Calculated properties

W4Se7S (Cm); HSE06+D3(BJ) (remark: doubtful: it includes the strain energy of another functional's geometry); energy of mixing from WSe2 and WS2 in the P63/mmc structure 2.594 meV/atom